- Cu2 Mg1 Zn6 (space group Immm): DFT (r2SCAN) reflectance at 450 nm 72 %, reflectance at 550 nm 70 %, reflectance at 633 nm 68 %, reflectance at 650 nm 68 %
- Fe1 Mn1 Ni3 (space group Cmcm): DFT (LDA) net magnetic moment μ 1.63 Bohr magnetons per atom